| compound | space group | method | remark | result |
|---|---|---|---|---|
| tetragonal TlCs2SbI6 | I4/m | r²SCAN+rVV10 | - | unit cell volume (Z = 2) 946.8 Å³ |
| orthorhombic ordered Sn0.1Si0.4Ge0.5 | Imm2 | SevenNet-0 (machine-learned potential) | - | cell volume V (20 atoms) 463.9 Å³ |
| orthorhombic Ga2InP3 | Imm2 | DFT-PBEsol | - | unit cell volume (Z = 2) 260.7 Å³ |
| monoclinic Ti2HfN3 | C2/m | DFT-r2SCAN | - | unit cell volume 247.2 Å³; number of formula units Z 4 |
| trigonal TiSeO | P31 | DFT-PBEsol | - | conventional cell volume (9 atoms) 210.1 Å³ |
| orthorhombic MoW2TaN4 | Pmm2 | DFT-r2SCAN | - | cell volume V (Z = 1) 82.54 Å³; volume per atom 10.32 Å³ |
| tetragonal ZnHfCd | I4mm | DFT (LDA) | - | unit cell volume (6 atoms) 104.4 Å³ |
| UNBr | Cmme | r²SCAN+rVV10 | - | cell volume (Z = 4) 250.2 Å³; volume per atom 20.85 Å³ |
| orthorhombic SnCaSr | Pnma | DFT-r2SCAN | - | volume of the conventional unit cell 420.0 Å³; number of atoms in the cell 12 |
| tetragonal HgAg2SiSe4 | I-42m | DFT-r2SCAN | - | conventional cell volume 414.0 Å³; number of formula units Z 2 |
| cubic CuSnGe | F-43m | DFT (LDA) | - | volume of the unit cell (Z = 4) 223.5 Å³; volume per atom 18.63 Å³ |
| triclinic CdKBS3 | P1 | DFT-r2SCAN | - | unit-cell volume 139.7 Å³; number of atoms in the cell 6 |
| cubic Ni | Fd-3m | PET-OMat-S (machine-learned potential) | - | cell volume (24 atoms) 271.9 Å³; volume per atom 11.33 Å³ |
| hexagonal Sn3Ge3P5N3 | P-6 | MACE-MPA-0 (machine-learned potential) | doubtful: it relaxed to a cell whose proportions differ from the given one's by over 8% | cell volume V 284.0 Å³; number of formula units Z 1 |
| tetragonal Al4ScY3 | P4/mmm | DFT-PBEsol | - | unit cell volume 173.2 Å³; number of formula units Z 1 |
| triclinic SnAu2K2S4 | P-1 | r²SCAN+rVV10 | - | unit cell volume (18 atoms) 475.4 Å³; volume per atom 26.41 Å³ |
| SrCaPbSnO6 | Pc | DFT-r2SCAN | - | cell volume V 270.7 Å³; number of formula units Z 2; volume per atom 13.53 Å³ |
| monoclinic Cu2PbO2 | C2/c | vdW-DF2 | - | conventional cell volume 349.0 Å³; number of formula units Z 4 |
| orthorhombic RuBaN3 | Cmcm | vdW-DF-cx | - | volume of the conventional unit cell (20 atoms) 317.7 Å³ |
| Gd3Rh2Ga2 | Pbcm | PBE+U | - | volume of the conventional unit cell (28 atoms) 611.0 Å³; volume per atom 21.82 Å³ |
| Ag8BrCl | Amm2 | rev-vdW-DF2 | - | unit-cell volume 403.4 Å³; number of formula units Z 2 |
| orthorhombic NiIrGe | Pmn21 | DFT-r2SCAN | - | volume of the conventional unit cell (12 atoms) 158.6 Å³ |
| tetragonal NbHfC2 | P4/mmm | PET-MAD-S 1.6 (machine-learned potential) | - | unit-cell volume (Z = 1) 47.01 Å³ |
| tetragonal PbMg8 | I4/mmm | vdW-DF3-opt2 | - | conventional cell volume (18 atoms) 418.9 Å³ |
| antifluorite Mg2Ge | Fm-3m | DFT-r2SCAN | - | cell volume V (12 atoms) 256.6 Å³; volume per atom 21.38 Å³ |
| MgLi2SbS4 | I-42m | DFT-HSE06 | - | unit cell volume 365.3 Å³; number of formula units Z 2 |
| tetragonal TaOF2 | P4/mmm | DFT-PBEsol | - | cell volume (Z = 1) 63.55 Å³ |
| BaSrO4 | Cmmm | PBEsol+D3 | - | cell volume V 178.7 Å³; number of formula units Z 2 |
| Si3GeSn2 | Imm2 | PET-OMAD-S (machine-learned potential) | - | unit cell volume (12 atoms) 298.3 Å³ |
| Nb3SiN | Cmcm | DFT-r2SCAN | - | unit cell volume (20 atoms) 281.9 Å³ |
| tetragonal Zn4Sb2Te3 | P-4 | r²SCAN+rVV10 | - | unit cell volume (36 atoms) 1066 Å³ |
| MoAu3 | I4/mmm | DFT-r2SCAN | doubtful | unit cell volume 141.4 Å³; number of formula units Z 2; volume per atom 17.68 Å³ |